## Tl8Ge5O14 in R-3c
HSE06 results
calculated direct band gap: 3.03 eV
calculated band gap with SOC: 2.91 eV

## Ti3Nb2V2N7 in R3m, ε_biax = +0.75% in the (0001) plane
PBEsol results
volume: 9.5 Å^3/atom

## MgZnPdF6 in P-31c, neutral Zn vacancy, Zn-rich chemical potentials
r2SCAN results
E_f (unrelaxed): 8.06 eV
total magnetic moment change ΔM: 0.0 Bohr magnetons

## Na3La2(BO3)3 in Amm2
r2SCAN results
highest polar LO phonon frequency: 1381 cm-1

## Y3ZnGa2 in P4/mmm
r2SCAN results
shear modulus μ: 41.8 GPa
tensile modulus: 105 GPa
Poisson's ratio ν: 0.25
calculated density: 5.76 g/cm^3
bulk modulus: 69.7 GPa
universal anisotropy index (5G_V/GR + KV/KR − 6): 0.79

## CuInSiS4 in I-4, Cu-site Ni
HSE06 results
remark: further charges may be stable
(+/0) charge transition level above the VBM: 1.02 eV
(+/0) charge transition level below the CBM: 1.69 eV

## MgZrRhIr in F-43m
r2SCAN results
average partial charge on magnesium by Bader partitioning: 1.60 e
average partial charge on zirconium by Bader partitioning: 1.74 e
average partial charge on rhodium by Bader partitioning: -1.31 e
average partial charge on iridium by Bader partitioning: -2.03 e

## C16H10CuN12 in P-1
r2SCAN+rVV10 results
copper site moment: 0.68 Bohr magnetons

## In2PSb in C2/m
PBEsol results
remark: without LO-TO splitting
highest optical phonon frequency at Γ: 184 cm-1

## Hf2Au8Al in Immm
r2SCAN results
avg. Bader vol. (Hf): 12.7 Å³
avg. Bader vol. (Au): 20.8 Å³
avg. Bader vol. (Al): 6.7 Å³

## SrSnO3 (strontium tin oxide) in Imma, Sn-site Sb
r2SCAN with HSE06 band edges results
remark: further charges may be stable; The perfect crystal gains by a distortion that a defect or a carrier set off in another calculation, so it is probably unstable at 0 K, and these numbers are for the undistorted form
(+/0) charge transition level above the VBM: 3.45 eV
(+/0) charge transition level below the CBM: 0.02 eV

## PtOF2 in Pca21, O self-interstitial, chemical potentials set by the host's decomposition products
r2SCAN+rVV10 with HSE06 band edges results
formation energy with the Fermi level at midgap: 2.96 eV